Computed values

OFR2 gives Zr3NbGa2C2 (P-3m1) (P-3m1 order with 17% unlike pairs) (remark: doubtful: it includes the strain energy of another functional's geometry) a ΔE relative to the P3m1 configuration of -0.189 meV atom⁻¹.